DFT (r2SCAN) run on LiNp2MoO8 in Cmmm, no. 65 finished: energy separation to the next valence band of the same spin = 0.00 eV
r2SCAN + spin-orbit coupling run on CrAsS in P213, no. 198 finished: net spin magnetization = 0.66 T
DFT (r2SCAN) run on NbCoGe in P4/nmm, no. 129 finished: frequency of the lowest Γ-point optical mode (negative values denote imaginary frequencies) = 118.9 cm-1
HSE06 + spin-orbit coupling run on Ta2Ru3Sn2 in R3m, no. 160 finished: σ/τ at zero doping and T = 600 K = 0.0018 ×10¹⁸ per Ω m s, σ/τ at zero doping and T = 900 K = 0.053 ×10¹⁸ per Ω m s
r2SCAN+rVV10 run on Al2Se2S in I41md, at 300 K finished: a-axis lattice thermal conductivity = 4.4 W/m·K, lattice contribution to the b-axis thermal conductivity = 4.4 W/m·K, lattice thermal conductivity κ_l in the c direction = 3.9 W/m·K
DFT (r2SCAN) run on Sr6Ca5Mg in Immm, no. 71 finished: electric field gradient V_zz at Mg = -0.66 ×10²¹ V/m², quadrupole asymmetry parameter for magnesium = 0.10, magnitude of C_Q(Mg) = 3.16 MHz, highest-frequency Mg NQR line = 0.945 MHz
r2SCAN+rVV10 run on Pb6SnSe7 in C2/m, no. 12, neutral lead-on-selenium antisite defect (Pb_Se) (site 2 of 4), 42-atom host supercell, chemical potentials taken from the elemental phases finished: formation enthalpy = 3.04 eV
DFT (r2SCAN) run on amorphous Si3N4, interstitial Cl, mean over sites, Fermi level at the valence band's top, against Cl2 molecules (remark: the same calculation in HSE06 failed its lab check in oxides; a learned potential made the glass) finished: E_form for charge state +1 = 0.71 eV, E_form for charge state 0 = 1.29 eV, E_form for charge state -1 = 1.72 eV
r2SCAN + spin-orbit coupling run on La2SnO2S3 in Pnma, no. 62, p-type transport finished: S at carrier concentration 1e+18 cm⁻³ and T = 600 K = 648 μV/K, S at carrier concentration 1e+19 cm⁻³ and T = 600 K = 451 μV/K, S at carrier concentration 1e+20 cm⁻³ and T = 600 K = 268 μV/K, S at carrier concentration 1e+21 cm⁻³ and T = 600 K = 130 μV/K
LDA (VWN) run on A15 niobium-tin in Pm-3n, no. 223 finished: density of states within about 0.2 eV of the Fermi energy = 1.535 states/eV per atom
DFT (r2SCAN) run on NbPd12Cu3 in P4/mmm finished: position of the reflectivity dip = 460 nm, R_min at the reflectivity dip = 55 %
hybrid DFT (HSE06) run on BaLaMnNbO6 in P1, no. 1 finished: theoretical E_gap = 3.48 eV
DFT (r2SCAN) run on Co2Ni5Ir in Immm, no. 71 finished: unscreened Drude plasma frequency ħω_p = 4.90 eV, minimum Drude plasma frequency over polarization directions = 4.04 eV, plasmonic quality factor −ε_1/ε_2 at 633 nm = 0.49, absorptance averaged over the solar spectrum in the opaque limit = 29 %, T_lum (film thickness 10 nm) = 14 %, bandwidth of hyperbolic dispersion = 0.00 eV
DFT (r2SCAN) run on DyNiB4 in I4/mmm, no. 139 finished: volume-normalised absorption cross-section of a small spherical particle in water over 400–700 nm = 18 μm²/μm³, volume-normalised absorption cross-section of a small spherical particle in water over 700–1350 nm = 6.1 μm²/μm³
r2SCAN+rVV10 with HSE06 band edges run on Li2SnSe3 in Cc, no. 9, antimony atom occupying a tin lattice site (Sb_Sn) finished: charge-state transition level (+/0) referenced to the VBM = 1.06 eV, charge-state transition level (+/0) under the CBM = 1.14 eV, charge-state transition level (0/-) referenced to the VBM = 1.57 eV, charge-state transition level (0/-) under the CBM = 0.64 eV
MACE-MPA-0 (machine-learned potential) run on CaSc2TiP4 in P2/m finished: V/N = 19.0 Å^3/atom
SCAN+rVV10 run on RuGa2 in Fddd, no. 70, (001)-plane biaxial strain: +0.75% finished: V/N = 13.9 Å^3/atom
r2SCAN + spin-orbit coupling run on SrLa2F8 in Cm, no. 8, conduction electrons (remark: The electrons are so heavy that they may hop rather than move in bands, which the calculation assumes) finished: S at carrier concentration 1e+18 cm⁻³ and T = 600 K = -948 μV/K, S at carrier concentration 1e+19 cm⁻³ and T = 600 K = -750 μV/K, S at carrier concentration 1e+20 cm⁻³ and T = 600 K = -551 μV/K, S at carrier concentration 1e+21 cm⁻³ and T = 600 K = -353 μV/K
r2SCAN+rVV10 shifted to the HSE06 gap run on C26H24N2NiO2S4 in P-1, no. 2 finished: refractive index at 589 nm for light polarized at 31° to b = 1.72, index of refraction at 589 nm for light polarized 25° from the c-axis = 1.85, refractive index for 589 nm light polarised at an angle of 39° to the a-axis = 2.09
DFT (LDA) run on Hf2CrRh in P4/mmm finished: magnetic moment = 0.00 μB/atom
DFT (r2SCAN) run on La5Ni2Cu5 in Cmcm finished: density = 7.01 g/cm3, E_compound − E_competing phases = 19 meV/atom, cohesive energy of the solid = 4.23 eV atom⁻¹, total density of states (TDOS) at E_F = 0.78 per eV per atom
rev-vdW-DF2 run on WMoO6 in Pm finished: theoretical min. direct gap = 2.297 eV
HSE06 + spin-orbit coupling run on In0.4375Ga0.5625As/AlAs0.5625Sb0.4375 heterojunction grown on InP(001) finished: conduction band offset E_c(AlAs0.5625Sb0.4375) − E_c(In0.4375Ga0.5625As) = 0.804 eV, valence band offset E_v(In0.4375Ga0.5625As) − E_v(AlAs0.5625Sb0.4375) = 0.121 eV, theoretical band gap E_g of In0.4375Ga0.5625As = 0.627 eV, theoretical band gap E_g of AlAs0.5625Sb0.4375 = 1.553 eV
DFT (r2SCAN) run on Ca3Ag4In in P4/mmm, no. 123 finished: bandwidth of hyperbolic dispersion = 0.00 eV, average imaginary part of the interband relative permittivity (800–2500 nm) = 38